crystal	symmetry	system	method	remark	result	experiment
Ca3As2	R-3c	-	r²SCAN+rVV10	-	shear modulus G 18.0 GPa; elastic modulus 47.0 GPa; negative ratio of transverse to axial strain 0.31; theoretical density 2.92 g cm⁻³; incompressibility K 40.0 GPa; A^U 0.18	Ca3As2 (phase not stated): density 3.031 g/cm³ (298 K)
orthorhombic Ba3Mg8Ag3	Immm, orthorhombic	-	r²SCAN	-	ε_2^inter(3 eV) 5.5; ε_2^inter(5 eV) 2.3	-
a-SnInWOx (Sn:In:W = 75:14:11)	-	-	r²SCAN with HSE06's shift	a learned potential made the glass	theoretical Tauc band gap 2.889 eV; refractive index at 633 nm 2.082	-
rhombohedral Pb4ZnSe2Te3	R3m, rhombohedral	-	HSE	-	volume 31 Å^3/atom	-
cubic Zn4Se3S	P-43m, cubic	Mg(i)	the study of a defect in DD-RSH-CAM (with r²SCAN's lattice and size correction)	-	distance of the deepest charge transition level from the closer band edge, calculated with DD-RSH-CAM 0.17 eV	-
HfTe2(0001) on top of InGaAs2(112) [zincblende (110)]	-	-	r²SCAN+rVV10	-	minimum atom–atom distance between film and substrate 3.58 Å; interface dipole (ID) 0.00865 eV	-
rhombohedral PbCd5Te5S	R3, rhombohedral	-	PET-OMAD-S (machine-learned potential)	-	Hill-averaged shear modulus G_H 8.69 GPa; Hill Young's modulus E_H 24.14 GPa; elastic tensor component C11 47.12 GPa; elastic tensor component C12 35.31 GPa; elastic tensor component C13 26.09 GPa; elastic tensor component C33 55.35 GPa	-
tetragonal MgCrRu2	P4/mmm, tetragonal	-	r²SCAN	-	Néel point 209 K; T_MFA 294 K; Curie–Weiss temperature 261 K; width of the magnon spectrum 196 meV; maximum spin wave speed c_max 12 km/s	-
tetragonal Cs2YbCl4	I4/mmm, tetragonal	(110) facet, terminated by a half layer of Cl over Cs2YbCl2	r²SCAN+rVV10	-	depth of empty surface states below the conduction band minimum 0.82 eV; half the trace of the surface stress tensor (tensile positive) 0.0 N/m	-
tetragonal Mg2SnSiP4	I-4, tetragonal	V(Sn), under the most favorable growth conditions for the defect	r²SCAN with HSE06 band edges	further charges may be stable	E_f(q = -2, E_F = E_VBM) 7.17 eV; E_f(q = -3, E_F = E_VBM) 9.23 eV; E_f(q = -4, E_F = E_VBM) 11.57 eV	-
MgCN2	R-3m	-	r²SCANh	-	theoretical smallest direct gap 5.88 eV; theoretical density 2.47 g cm⁻³; decomposition energy (negative if stable) -316 meV atom⁻¹	-
orthorhombic MnFeSn	Cmcm, orthorhombic	-	r²SCAN	metallic, and in good metals electrons carry most of the heat	B/G ratio 1.82; longitudinal sound velocity 4.66 km/s; speed of sound (transverse waves) 2.62 km/s; Debye velocity 2.92 km/s; Debye temperature 345 K; minimum lattice thermal conductivity 0.87 W/(m K)	-
monoclinic BiCmI6	C2, monoclinic	-	r²SCAN+rVV10	-	energy above the hull (EAH) 9 meV atom⁻¹; cohesive energy (E_coh) 2.94 eV atom⁻¹; theoretical density 5.79 g cm⁻³; total magnetization 7 μB per formula unit; formation energy with SOC -0.957 eV atom⁻¹	-
monoclinic CdGeO3 (cadmium metagermanate)	C2/c, monoclinic	-	r²SCAN	-	energy above the hull (EAH) 5 meV atom⁻¹; cohesive energy (E_coh) 4.33 eV atom⁻¹; theoretical density 5.94 g cm⁻³	density 5.7 g/cm³ (diopside type, direct density measurement)
Y3Ru2Pd	P4/mmm	-	r²SCAN	-	bulk modulus 111 GPa	-
tetragonal Mg2Ir2Al	P4/mbm, tetragonal	-	r²SCAN	-	reflectivity at 450 nm 48 %; reflectivity at 550 nm 58 %; reflectivity at 633 nm 54 %; reflectivity at 650 nm 53 %	-
orthorhombic ScNb2GeC	Cmcm, orthorhombic	-	GGA-PBEsol	-	theoretical density 6.96 g cm⁻³; decomposition energy (negative if stable) 58 meV atom⁻¹; electronic density of states at the Fermi level N(E_F) 0.46 per eV per atom	-
orthorhombic Hf2ZrCo4Si4	Immm, orthorhombic	Si(Co)^0, relative to the pure elements, supercell of 33 atoms	r²SCAN	-	E_form 0.4 eV	-
AuSbTe	P21/c	-	r²SCAN+rVV10	-	elastic modulus c46 -6.9 GPa	-
monoclinic PS3F	Pc, monoclinic	+1.2% (100) biaxial strain	r²SCAN+D3(BJ)	-	volume 23 Å^3/atom	-
triclinic C20H14O2	P-1, triclinic	V(C), crystallographic site 2i, (x, y, z) = (0.25, 0.27, 0.47)	HSE	-	(0/+) CTL above the VBM 0.10 eV; donor ionization energy (0/+) 3.48 eV	-
W5Nb3	P-4m2	on the lattice of W5Mo3	r²SCAN	doubtful	density of states within about 0.2 eV of the Fermi energy 0.721 states/eV per atom	-
rhombohedral ZnB2O4 (zinc metaborate)	R-3, rhombohedral	-	r²SCAN+rVV10	-	E_form -2.3 eV atom⁻¹	-
monoclinic Cu2Al2TeSe3	C2, monoclinic	F(Se), 4c lattice site at (0.25, 0.26, 0.75) in reduced coordinates	r²SCAN with HSE06 band edges	-	(-/+) CTL above the VBM 1.50 eV; (-/+) CTL below the CBM 0.59 eV	-
In3AlSbPAs2	Cm	-	r²SCAN	doubtful: the gap is so narrow that the bands may be inverted	harmonic average of the effective mass of holes over crystal directions 0.085 m0	-
TlUF5	P21/c	-	r²SCAN+U	-	per-atom electron population of the occupied U(5f) states 2.6; U 5f-band center vs. VBM (occupied states) -1.10 eV; per-atom electron population of the occupied F(2p) states 5.5; F 2p-band center vs. VBM (occupied states) -4.65 eV	-
monoclinic HfO2	P21/c	interstitial O	r²SCAN	-	(+/2+) CTL above the VBM -0.01 eV; (0/+) CTL above the VBM 0.31 eV; (2-/0) CTL above the VBM 1.65 eV	-
Ca3Cu2O4F2	I4/mmm	-	r²SCAN	-	average spin moment m_s per Cu site including the moments it induces 0.59 μB	-
monoclinic Rb3LaCe2S6	C2/m, monoclinic	-	HSE	-	theoretical smallest direct gap 3.01 eV	-
monoclinic Cu2TiSe3	C2/m, monoclinic	-	r²SCAN	-	E_form -0.8 eV atom⁻¹	-
ScPS4	P-1	-	MACE-MPA-0+D3(BJ) (machine-learned potential)	-	volume 21 Å^3/atom	-
tetragonal MoZn	I4/mmm, tetragonal	-	r²SCAN	-	plasma frequency ω_p 4.03 eV; v_F,rms 5.39 ×10⁵ m/s; product of electrical resistivity ρ and carrier mean free path λ 18.2 ×10⁻¹⁶ Ω m²; lowest Drude plasma frequency 2.88 eV; highest plasma frequency ω_p in any direction 4.50 eV; figure of merit ρλ along the optimal transport axis 15.3 ×10⁻¹⁶ Ω m²	-